[r²SCAN+rVV10] C5H2Cl3N (P21/c): formation energy from the elements = -0.07 eV per atom
[r²SCAN] Ba2SrB6S12 (R-3): formation energy from the elements = -1.13 eV per atom
[PBEsol] LiFeZrSnO6 (R3) (remark: not the ground state): formation energy from the elements = -2.09 eV per atom
[r²SCAN] HgMn2GeO6 (R3): formation energy from the elements = -1.63 eV per atom